{"formula": "Zr4AuZn", "sg": "P4/mmm", "xc": "r2SCAN meta-GGA", "electronic DOS at the Fermi energy [per eV per atom]": 0.79}
{"formula": "Sc5CoAu4", "sg": "P4/mmm", "xc": "r2SCAN meta-GGA", "electronic DOS at the Fermi energy [per eV per atom]": 0.59}
{"formula": "TiMn3P2", "sg": "C2/m", "xc": "r2SCAN meta-GGA", "electronic DOS at the Fermi energy [per eV per atom]": 0.44}
{"formula": "ZnInGa", "sg": "C2/m", "xc": "r2SCAN meta-GGA", "electronic DOS at the Fermi energy [per eV per atom]": 0.32}
{"formula": "La2Ag3Zn4Ga", "sg": "P-4m2", "xc": "r2SCAN meta-GGA", "electronic DOS at the Fermi energy [per eV per atom]": 0.68}
{"formula": "Zr2CN", "sg": "P4/mmm", "xc": "r2SCAN meta-GGA", "electronic DOS at the Fermi energy [per eV per atom]": 0.24}
{"formula": "YRh2GaGe", "sg": "I4mm", "xc": "r2SCAN meta-GGA", "electronic DOS at the Fermi energy [per eV per atom]": 0.36}
{"formula": "Mg2VAu8", "sg": "C2/m", "xc": "r2SCAN meta-GGA", "electronic DOS at the Fermi energy [per eV per atom]": 0.35}
{"formula": "YScMgRu", "sg": "P4mm", "xc": "r2SCAN meta-GGA", "electronic DOS at the Fermi energy [per eV per atom]": 0.53}
{"formula": "YGa3Al2", "sg": "C2/c", "xc": "r2SCAN meta-GGA", "electronic DOS at the Fermi energy [per eV per atom]": 0.25}
{"formula": "Hf2Nb2Zn", "sg": "I4/mmm", "xc": "r2SCAN meta-GGA", "electronic DOS at the Fermi energy [per eV per atom]": 1.04}
{"formula": "TaPtAl", "sg": "I4mm", "xc": "r2SCAN meta-GGA", "electronic DOS at the Fermi energy [per eV per atom]": 0.34}
{"formula": "RbNaAl2Si2", "sg": "P4mm", "xc": "r2SCAN meta-GGA", "electronic DOS at the Fermi energy [per eV per atom]": 0.16}
{"formula": "ordered Ba0.25Sr0.75Mg2", "sg": "P3m1", "xc": "r2SCAN meta-GGA", "electronic DOS at the Fermi energy [per eV per atom]": 0.73}
{"formula": "V8N", "sg": "P42/mnm", "xc": "r2SCAN meta-GGA", "electronic DOS at the Fermi energy [per eV per atom]": 0.95}
{"formula": "NbGa2", "sg": "I41/amd", "xc": "r2SCAN meta-GGA", "electronic DOS at the Fermi energy [per eV per atom]": 0.34}
{"formula": "NbV3C2", "sg": "Imma", "xc": "r2SCAN meta-GGA", "electronic DOS at the Fermi energy [per eV per atom]": 0.65}
{"formula": "La4AuO7", "sg": "C2/m", "xc": "r2SCAN meta-GGA", "electronic DOS at the Fermi energy [per eV per atom]": 0.037}
{"formula": "Ba2NiPdIn4", "sg": "Amm2", "xc": "r2SCAN meta-GGA", "electronic DOS at the Fermi energy [per eV per atom]": 0.48}
{"formula": "CaIr3Ga4", "sg": "P4/mmm", "xc": "r2SCAN meta-GGA", "electronic DOS at the Fermi energy [per eV per atom]": 0.44}
{"formula": "Ca2LaPd", "sg": "Pnma", "xc": "r2SCAN meta-GGA", "electronic DOS at the Fermi energy [per eV per atom]": 0.96}
{"formula": "ScZrPdAu", "sg": "F-43m", "xc": "r2SCAN meta-GGA", "electronic DOS at the Fermi energy [per eV per atom]": 0.88}
{"formula": "Zr2AuZn2", "sg": "P4/mbm", "xc": "r2SCAN meta-GGA", "electronic DOS at the Fermi energy [per eV per atom]": 0.56}
{"formula": "Ba2Au3Bi", "sg": "Fmmm", "xc": "r2SCAN meta-GGA", "electronic DOS at the Fermi energy [per eV per atom]": 0.31}
{"formula": "Mn2GeC", "sg": "P63/mmc", "xc": "r2SCAN meta-GGA", "electronic DOS at the Fermi energy [per eV per atom]": 0.12}
{"formula": "Y4ZnSi3", "sg": "Pmm2", "xc": "r2SCAN meta-GGA", "electronic DOS at the Fermi energy [per eV per atom]": 0.48}
{"formula": "MoFe2ZnN", "sg": "P4/mmm", "xc": "r2SCAN meta-GGA", "electronic DOS at the Fermi energy [per eV per atom]": 0.53}
{"formula": "Ca2Rh4InSb3", "sg": "P-4m2", "xc": "r2SCAN meta-GGA", "electronic DOS at the Fermi energy [per eV per atom]": 0.54}
{"formula": "CaScRh2", "sg": "P4/mmm", "xc": "r2SCAN meta-GGA", "electronic DOS at the Fermi energy [per eV per atom]": 0.34}
{"formula": "Nd3Rh4Sn13", "sg": "Pm-3n", "xc": "r2SCAN meta-GGA", "electronic DOS at the Fermi energy [per eV per atom]": 0.31}
{"formula": "Y2Co2NiB6", "sg": "Cmmm", "xc": "r2SCAN meta-GGA", "electronic DOS at the Fermi energy [per eV per atom]": 0.33}
{"formula": "Cu3AsTe4", "sg": "Pmn21", "xc": "r²SCAN+rVV10", "electronic DOS at the Fermi energy [per eV per atom]": 0.39}